First-principles data

CsTlIrF6 in P312 | r2SCAN | electron DOS mass m_de 17 m₀ | conduction-band effective DOS at 300 K 1.7e+21 per cm³ | energy offset of the next same-spin conduction band 2.44 eV | hole mass 7.9 m₀ | density of states effective mass of holes 11 m₀ | N_V (300 K) 8.9e+20 per cm³
Ag3Sc3TiTe8 in R-3m | r²SCAN+rVV10 | reflectance dip wavelength 540 nm | reflectance at the dip 34 %
Ca2BiF2 in I4/mmm | r2SCAN | (V_xx − V_yy)/V_zz at the F site 0.00
Ba2Au3InGa4 in P-4m2, neutral Au vacancy (5-fold site), 30-atom cell, from the pure elements | PET-OMat-S (machine-learned potential) | defect formation energy 1.70 eV
CdZnSi2P4 in I-4 | QSGW with the vertex | vertex-corrected QSGW band gap 2.36 eV | minimum direct band gap from QSGW with vertex corrections 2.36 eV
crystalline borazine (BNH2), 0.5 GPa | rVV10 | electron band mass 1.55 m₀
Fd-3m TiW(100) [bcc (100)] on P4/nmm LaSF(001) | r²SCAN+rVV10 | minimum interfacial distance 2.39 Å | interface dipole (ID) -0.57 eV
CaRhIn5 in P4/mmm | r2SCAN | ρλ along the worst axis 20.1 ×10⁻¹⁶ Ω m²
K2InBiCl6 in R3 | HSE06 | lattice constant a 7.727 Å | cell length c 20.26 Å | mass density 2.923 g/cm^3 | average nearest-neighbor distance 2.850 Å
CuIn2Se3Br in Cm | HSE06 | theoretical direct gap E_g^dir 1.23 eV | theoretical energy gap including spin-orbit interaction 1.18 eV
CaRhIrAs2 in I-4m2 | r2SCAN | V_zz(Ca) -0.60 ×10²¹ V/m² | (V_xx − V_yy)/V_zz at the Ca site 0.00 | size of the Ca NMR quadrupolar coupling C_Q 0.590 MHz | maximum calcium nuclear quadrupole resonance (NQR) frequency 0.126 MHz | (V_xx − V_yy)/V_zz at the Rh site 0.00
γ-Sr2GeSe4 | r2SCAN (remark: signs depend on the cell's orientation) | second-harmonic generation coefficient d32 -25.3 pm/V | second-harmonic generation coefficient d31 21.3 pm/V | second-harmonic generation coefficient d33 -9.45 pm/V
Cmcm LaRh(010) on Cmcm AgCuS(010) | r²SCAN+rVV10 (remark: this method failed a lab check: work of separation) | interfacial work of separation 1.93 J m-2
Bi2NiRhO8 in P2/m | r²SCAN+U | ρλ along the worst axis 529 ×10⁻¹⁶ Ω m²
orthorhombic Sb2S3 (100)/tetragonal WO3 (001) heterojunction | r²SCAN+rVV10 with HSE06 band edges | valence band offset E_v(Sb2S3) − E_v(WO3) 1.61 eV | conduction band offset E_c(Sb2S3) − E_c(WO3) 1.73 eV
Cu7GaAl4 in P-1 | r2SCAN | unscreened free-electron (Drude) plasma energy 6.28 eV | minimum unscreened plasma energy over polarizations 5.78 eV | energy of the lowest-lying plasmon 16.50 eV | quasi-static Q_LSPR (−ε_1/ε_2) at 633 nm 0.04 | percentage of solar radiation absorbed by an opaque slab 32 % | VLT (10 nm film) 15 %
ZrPdAl2 in Cmcm | r2SCAN | bulk modulus 137 GPa
Y3BiRu4O14 in R-3m | r2SCAN | average net Bader charge per Y atom 2.27 e | average net Bader charge per Bi atom 2.01 e | average net Bader charge per Ru atom 1.89 e | average net Bader charge per O atom -1.17 e
V6FeGe in Pm-3 | r2SCAN | bulk modulus 186 GPa
FeSeO4 in Cmcm | r²SCAN+U (remark: without LO-TO splitting) | highest phonon wavenumber at q = 0 (without LO–TO splitting) 922 cm-1
Ag2Cu7 in R-3 | r²SCAN-L (remark: doubtful: it includes the strain energy of another functional's geometry) | E_form 0.10 eV/atom
cubic Ge (111) grown on cubic K2SnCl6 (111) | r²SCAN+rVV10 | interfacial work of separation 0.648 J m-2 | minimum interfacial distance 2.21 Å | interface dipole (ID) -1.32 eV
Hf5Al3N in P63/mcm | r2SCAN (remark: has imaginary modes) | most negative phonon frequency -26 cm-1 | high-frequency edge of the phonon DOS 579 cm-1
Ac3GaSi3 in Imm2 | r2SCAN | E_form -0.67 eV/atom
CsPrS2 in R-3m, antisite cesium on the praseodymium sublattice (Cs_Pr) | r²SCAN+rVV10 with HSE06 band edges (remark: further charges may be stable) | ZPL energy for electron capture by the -1 charge state 1.91 eV | structural relaxation energy after a defect of charge -1 captures an electron 0.53 eV | average phonon energy for electron capture in charge state -1 20 meV | lower limit of the Huang-Rhys parameter for electron capture at q = -1 27.0 | classical ΔE_b for nonradiative electron capture at charge -1 0.89 eV | emission peak energy for radiative electron capture in charge state -1 1.38 eV
ErCuSb2 in P4/nmm | r2SCAN | plasma frequency ω_p 5.16 eV | rms electron group velocity at E_F 8.81 ×10⁵ m/s | bulk resistivity × electron mean free path 19.0 ×10⁻¹⁶ Ω m² | minimum unscreened plasma frequency 2.43 eV | maximum Drude plasma frequency 6.08 eV | resistivity–mean free path product along the best axis 14.4 ×10⁻¹⁶ Ω m²
Ag2GeSbTe4 in P2/m | r²SCAN+rVV10 | shear modulus of elasticity 26.6 GPa | E 69.8 GPa | Poisson's ratio (μ) 0.31 | mass density 7.26 g/cm^3 | B 61.7 GPa | A_U 0.85
La3CuSiS7 in P63, vacancy on the sulfur sublattice (V_S), growth environment most conducive to this defect, lattice site 6c (0.12, 0.59, 0.28) | r²SCAN with HSE06 band edges (remark: further charges may be stable) | formation energy in the +2 charge state with the Fermi level at the valence band maximum -1.16 eV | formation energy in the +1 charge state with the Fermi level at the valence band maximum 0.39 eV | formation energy in the 0 charge state with the Fermi level at the valence band maximum 1.46 eV
Ba2Sr2Ag4Sb3As in Cm | HSE06 | theoretical electronic band gap 0.50 eV
Sc2FeAl4Si2 in I4/mmm | r2SCAN | V_zz(Al) 3.40 ×10²¹ V/m² | (V_xx − V_yy)/V_zz at the Al site 0.87 | size of the Al NMR quadrupolar coupling C_Q 12.1 MHz | maximum aluminum nuclear quadrupole resonance (NQR) frequency 3.26 MHz | V_zz(Si) -0.11 ×10²¹ V/m² | (V_xx − V_yy)/V_zz at the Si site 0.24
DyAuPb in F-43m | MS-B86bl | E_form -0.68 eV/atom
La2NiRhZn4 in Amm2 | r2SCAN | E_form -0.50 eV/atom